Simulation summary

At the optB86b-vdW level, tetragonal tantalum sulfide (Ta2S) [P4/nmm] shows a volume of the conventional unit cell of 101.0 Å³, a number of atoms in the cell of 6 and a volume per atom of 16.84 Å³.